Calculated properties

Compound, Symmetry, Theory, Result
Ga2SeSTe, Cc, PET-MAD-S 1.6 (machine-learned potential), conventional cell volume 548.2 Å³; number of formula units Z 4
BaBi2ZrO6, R-3, DFT-r2SCAN, "conventional cell volume (hexagonal axes, 30 atoms) 527.2 Å³; volume per atom 17.57 Å³"
In2PbGeI4Br2, Cm, DFT-r2SCAN, conventional cell volume 785.9 Å³; number of formula units Z 2
Cs3(P2O2F10)(PF6), P-1, r²SCAN+rVV10, conventional cell volume (Z = 1) 362.9 Å³